DFT results

According to DFT (r2SCAN), orthorhombic LiEu₃SiO₄Cl₃ [#53] has an electron density of states mass of 0.31 m_e, an effective density of conduction states at 300 K of 4.3e+18 per cm³, a distance to the next conduction band of its spin of 0.61 eV, a distance to the conduction bottom of the other spin of 0.39 eV, a hole density of states mass of 34 m_e and an effective density of valence states at 300 K of 4.9e+21 per cm³.
According to r²SCAN+rVV10, triclinic C₁₃H₁₆ClN₃O₂S [#2] has an electron density of states mass of 9.4 m_e, an effective density of conduction states at 300 K of 7.2e+20 per cm³, a distance to the next conduction band of 0.01 eV, a hole mass of 6.2 m_e, a hole density of states mass of 4.3 m_e and an effective density of valence states at 300 K of 2.2e+20 per cm³.
At the DFT (r2SCAN) level, cubic Ag₃CuSe₂ [#214] shows an electron density of states mass of 0.11 m_e, an effective density of conduction states at 300 K of 8.6e+17 per cm³, a distance to the next conduction band of 0.70 eV, a hole mass of 0.68 m_e, a hole density of states mass of 1.1 m_e and an effective density of valence states at 300 K of 2.7e+19 per cm³.
At the DFT (r2SCAN) level, CsKBi2O4 [C2] shows an electron density of states mass of 1.4 m_e, an effective density of conduction states at 300 K of 3.9e+19 per cm³, a distance to the next conduction band of 1.00 eV, a hole mass of 2.2 m_e, a hole density of states mass of 2.9 m_e and an effective density of valence states at 300 K of 1.2e+20 per cm³.
At the r²SCAN+U level, orthorhombic rubidium ferrite [#61] shows an electron density of states mass of 30 m_e, an effective density of conduction states at 300 K of 4.1e+21 per cm³, a distance to the next conduction band of its spin of 0.00 eV, a hole mass of 18 m_e, a hole density of states mass of 20 m_e and an effective density of valence states at 300 K of 2.2e+21 per cm³.
According to r²SCAN+rVV10, monoclinic InNpBr₄ [#15] has an electron density of states mass of 18 m_e, an effective density of conduction states at 300 K of 2e+21 per cm³, a distance to the next conduction band of its spin of 0.00 eV, a distance to the conduction bottom of the other spin of 0.79 eV, a hole mass of 7.2 m_e and a hole density of states mass of 6.2 m_e.
According to r²SCAN+U, tetragonal InGeMoO₆ [#102] has an electron density of states mass of 4.9 m_e, an effective density of conduction states at 300 K of 2.7e+20 per cm³, a distance to the next conduction band of its spin of 0.15 eV, a hole mass of 2.9 m_e, a hole density of states mass of 6.5 m_e and an effective density of valence states at 300 K of 4.2e+20 per cm³.
According to r²SCAN+rVV10, triclinic C₈H₁₁ClN₄S [#2] has an electron density of states mass of 11 m_e, an effective density of conduction states at 300 K of 8.9e+20 per cm³, a distance to the next conduction band of 0.01 eV, a hole mass of 2.8 m_e, a hole density of states mass of 2.6 m_e and an effective density of valence states at 300 K of 1.1e+20 per cm³.
At the r²SCAN+rVV10 level, triclinic C₁₆H₁₇NO₆ [#2] shows an electron density of states mass of 15 m_e, an effective density of conduction states at 300 K of 1.4e+21 per cm³, a distance to the next conduction band of 0.08 eV, a hole mass of 12 m_e, a hole density of states mass of 7.8 m_e and an effective density of valence states at 300 K of 5.4e+20 per cm³.
According to r²SCAN+rVV10, monoclinic Tl₆Br₃ClF₂ [#12] has an electron density of states mass of 0.58 m_e, an effective density of conduction states at 300 K of 1.1e+19 per cm³, a distance to the next conduction band of 1.07 eV, a hole mass of 0.40 m_e, a hole density of states mass of 0.41 m_e and an effective density of valence states at 300 K of 6.6e+18 per cm³.
According to r²SCAN+rVV10, monoclinic K₂NaTlBr₄ [#10] has an electron density of states mass of 0.72 m_e, an effective density of conduction states at 300 K of 1.5e+19 per cm³, a distance to the next conduction band of 0.95 eV, a hole mass of 1.8 m_e, a hole density of states mass of 2.0 m_e and an effective density of valence states at 300 K of 6.9e+19 per cm³.
At the r²SCAN+U level, TiMoF6 [C2/m] shows an electron density of states mass of 9.0 m_e, an effective density of conduction states at 300 K of 6.7e+20 per cm³, a distance to the next conduction band of its spin of 0.00 eV, a hole mass of 14 m_e, a hole density of states mass of 14 m_e and an effective density of valence states at 300 K of 1.3e+21 per cm³.
At the r²SCAN+rVV10 level, cubic Fr₂KLaBr₆ [#225] shows an electron density of states mass of 15 m_e, an effective density of conduction states at 300 K of 1.5e+21 per cm³, a distance to the next conduction band of 0.00 eV, a hole mass of 2.4 m_e, a hole density of states mass of 8.9 m_e and an effective density of valence states at 300 K of 6.7e+20 per cm³.
At the DFT (r2SCAN) level, BaCu2S2 [Fddd] shows an electron density of states mass of 0.83 m_e, an effective density of conduction states at 300 K of 1.9e+19 per cm³, a distance to the next conduction band of 0.00 eV, a hole mass of 0.95 m_e, a hole density of states mass of 1.9 m_e and an effective density of valence states at 300 K of 6.5e+19 per cm³.
According to r²SCAN+rVV10, monoclinic C₅H₈NO₃PS [#14] has an electron density of states mass of 11 m_e, an effective density of conduction states at 300 K of 9.3e+20 per cm³, a distance to the next conduction band of 0.00 eV, a hole mass of 6.8 m_e, a hole density of states mass of 6.9 m_e and an effective density of valence states at 300 K of 4.6e+20 per cm³.
At the DFT (r2SCAN) level, Ca2NpVO6 [P21/c] shows an electron density of states mass of 1.7 m_e, an effective density of conduction states at 300 K of 5.4e+19 per cm³, a distance to the next conduction band of its spin of 0.19 eV, a distance to the conduction bottom of the other spin of 0.69 eV, a hole mass of 2.9 m_e and a hole density of states mass of 4.6 m_e.
At the DFT (r2SCAN) level, MgB4 [Pnma] shows an electron density of states mass of 1.7 m_e, an effective density of conduction states at 300 K of 5.8e+19 per cm³, a distance to the next conduction band of 0.00 eV, a hole mass of 0.27 m_e, a hole density of states mass of 0.38 m_e and an effective density of valence states at 300 K of 5.9e+18 per cm³.
At the r²SCAN+U level, triclinic Li₄MnF₇ [#2] shows an electron density of states mass of 6.0 m_e, an effective density of conduction states at 300 K of 3.7e+20 per cm³, a distance to the next conduction band of its spin of 2.12 eV, a distance to the conduction bottom of the other spin of 0.27 eV, a hole mass of 7.2 m_e and a hole density of states mass of 6.7 m_e.
According to DFT (r2SCAN), cubic Ba₂OsH₆ [#225] has an electron density of states mass of 6.9 m_e, an effective density of conduction states at 300 K of 4.6e+20 per cm³, a distance to the next conduction band of 0.39 eV, a hole mass of 4.6 m_e, a hole density of states mass of 9.2 m_e and an effective density of valence states at 300 K of 7e+20 per cm³.
According to r²SCAN+rVV10, Cs4I3Br [Cmmm] has an electron density of states mass of 0.36 m_e, an effective density of conduction states at 300 K of 5.4e+18 per cm³, a distance to the next conduction band of 0.24 eV, a hole mass of 5.7 m_e, a hole density of states mass of 6.0 m_e and an effective density of valence states at 300 K of 3.7e+20 per cm³.
According to DFT (r2SCAN), Bi2Cu2O2TeS [P4mm] has an electron density of states mass of 0.71 m_e, an effective density of conduction states at 300 K of 1.5e+19 per cm³, a distance to the next conduction band of 0.68 eV, a hole mass of 0.53 m_e, a hole density of states mass of 3.4 m_e and an effective density of valence states at 300 K of 1.6e+20 per cm³.
According to DFT (r2SCAN), Pb2Cu(BO3)2 [P21/c] has an electron density of states mass of 5.6 m_e, an effective density of conduction states at 300 K of 3.3e+20 per cm³, a distance to the next conduction band of its spin of 0.03 eV, a distance to the conduction bottom of the other spin of 1.65 eV, a hole mass of 5.3 m_e and a hole density of states mass of 4.7 m_e.
At the r²SCAN+rVV10 level, monoclinic bismuth(I) chloride [#12] shows an electron density of states mass of 0.51 m_e, an effective density of conduction states at 300 K of 9.1e+18 per cm³, a distance to the next conduction band of 0.25 eV, a hole mass of 0.44 m_e, a hole density of states mass of 0.53 m_e and an effective density of valence states at 300 K of 9.8e+18 per cm³.
According to DFT (r2SCAN), Zn4P6ON12 [I-43m] has an electron density of states mass of 1.5 m_e, an effective density of conduction states at 300 K of 4.8e+19 per cm³, a distance to the next conduction band of 1.22 eV, a hole mass of 2.5 m_e, a hole density of states mass of 8.6 m_e and an effective density of valence states at 300 K of 6.4e+20 per cm³.
According to DFT (r2SCAN), monoclinic GaZrF₅ [#15] has an electron density of states mass of 13 m_e, an effective density of conduction states at 300 K of 1.2e+21 per cm³, a distance to the next conduction band of 0.04 eV, a hole mass of 1.9 m_e, a hole density of states mass of 2.4 m_e and an effective density of valence states at 300 K of 9.2e+19 per cm³.
At the r²SCAN+rVV10 level, monoclinic K₂PuSbTe₄ [#10] shows an electron density of states mass of 8.2 m_e, an effective density of conduction states at 300 K of 5.9e+20 per cm³, a distance to the next conduction band of its spin of 0.00 eV, a distance to the conduction bottom of the other spin of 0.39 eV, a hole mass of 7.3 m_e and a hole density of states mass of 4.0 m_e.
At the r²SCAN+rVV10 level, monoclinic Bi₄GeS₇ [#8] shows an electron density of states mass of 0.35 m_e, an effective density of conduction states at 300 K of 5.2e+18 per cm³, a distance to the next conduction band of 0.12 eV, a hole mass of 0.93 m_e, a hole density of states mass of 1.6 m_e and an effective density of valence states at 300 K of 5.1e+19 per cm³.
According to r²SCAN+U, trigonal FeInF₆ [#163] has an electron density of states mass of 30 m_e, an effective density of conduction states at 300 K of 4.1e+21 per cm³, a distance to the next conduction band of its spin of 0.00 eV, a hole mass of 19 m_e, a hole density of states mass of 20 m_e and an effective density of valence states at 300 K of 2.3e+21 per cm³.
At the r²SCAN+U+rVV10 level, triclinic V₂ICl₅ [#1] shows an electron density of states mass of 23 m_e, an effective density of conduction states at 300 K of 2.8e+21 per cm³, a distance to the next conduction band of its spin of 0.02 eV, a hole mass of 11 m_e, a hole density of states mass of 7.3 m_e and an effective density of valence states at 300 K of 5e+20 per cm³.
At the DFT (r2SCAN) level, orthorhombic Ag₂CdSiSe₂S₂ [#42] shows an electron density of states mass of 0.17 m_e, an effective density of conduction states at 300 K of 1.8e+18 per cm³, a distance to the next conduction band of 1.67 eV, a hole mass of 0.90 m_e, a hole density of states mass of 1.5 m_e and an effective density of valence states at 300 K of 4.7e+19 per cm³.
At the DFT (r2SCAN) level, Na4Tl3InO8 [R-3m] shows an electron density of states mass of 0.27 m_e, an effective density of conduction states at 300 K of 3.6e+18 per cm³, a distance to the next conduction band of 2.65 eV, a hole mass of 3.5 m_e, a hole density of states mass of 7.4 m_e and an effective density of valence states at 300 K of 5e+20 per cm³.
At the DFT (r2SCAN) level, monoclinic SrPdF₅ [#15] shows an electron density of states mass of 4.8 m_e, an effective density of conduction states at 300 K of 2.6e+20 per cm³, a distance to the next conduction band of its spin of 0.06 eV, a hole mass of 0.93 m_e, a hole density of states mass of 5.0 m_e and an effective density of valence states at 300 K of 2.8e+20 per cm³.